Crystal & Space group & Case & Theory & Remark & Result \\
\hline
monoclinic ZrLi2K2Se4 & C2/m, #12 & - & AK13 & - & average high-frequency dielectric constant 4.851; isotropically averaged refractive index n(λ → ∞) 2.203 \\
InAs(110) [F-43m]/AlTaO4(010) [Pbcn] junction & - & - & r2SCAN+rVV10 with HSE06 band edges & - & VBO (InAs relative to AlTaO4) 2.63 eV; CBO (InAs relative to AlTaO4) -2.06 eV \\
NaNbO3 & Pna21 & - & r2SCAN shifted to the HSE06 gap & - & direct-transition absorption onset at α = 1 × 10⁴ cm⁻¹ 4.26 eV; calculated absorption onset energy minus bandgap 0.38 eV; direct-transition absorption onset at α = 10 × 10⁴ cm⁻¹ 4.54 eV; α at 589 nm (direct transitions only) 0.00 per μm; ideal solar cell efficiency for a 0.5 μm thick absorber with direct absorption only 0.0 % \\
tetragonal Ga6Pr & P4/nbm, #125 & - & r2SCAN & - & density of states at the Fermi energy 0.13 per eV per atom \\
InP & - & N_P center & HSE06 & shallow levels aren't counted & stable charge state for all Fermi levels in the gap 0 e \\
SrCuCrTe3 & Cmcm & - & r2SCAN + spin-orbit coupling & - & MAE/V 0.56 MJ/m³; MCA energy 0.55 meV per magnetic atom; μ₀H_K 6.2 T; magnetic hardness parameter κ 3.69; upper limit of the energy product 10 kJ/m³; spin contribution to the magnetization 0.23 T \\
GdVxCr1−xO3 (x = 0.75) & Pnma, #62 & statistically disordered mixed crystal & r2SCAN+U & - & E_f -3.22 eV atom⁻¹ \\
GaP & - & - & DD-RSH-CAM with spin-orbit coupling & - & calculated DD-RSH-CAM direct–fundamental gap difference Eg,dir − Eg 0.58 eV \\